crystal & space group & functional & remark & result \\
\hline
triclinic CuSn(SO₄)₂ & P-1 & r2SCAN+U & - & net moment m per formula unit 0.00 Bohr magnetons \\
trigonal HgNiOsO₆ & P312 & r2SCAN+U & - & magnetic moment 0.00 μB/formula unit \\
V2AlO6 & C2/m & r²SCAN & another spin order may be lower & total magnetic moment 1.00 μB per formula unit \\
MnPt7Si2 & I4/mmm & r²SCAN & other calculations of this phase find no net moment & total magnetic moment 4.45 μB per formula unit \\
cubic Nb₂FeCo & Fm-3m & r²SCAN & - & magnetic moment per formula unit 3.02 μB \\
tetragonal CoCu₃Ni₄ & P4/mmm & PBEsol & another spin order may be lower & magnetic moment per formula unit 2.82 μB \\
LiTlTi4(PO4)6 & R-3 & HSE06 & - & total magnetic moment 0.00 μB per formula unit \\
orthorhombic Ba₂MgUSe₅ & Cmc2₁ & r2SCAN+rVV10 & - & magnetic moment per formula unit 0.00 μB \\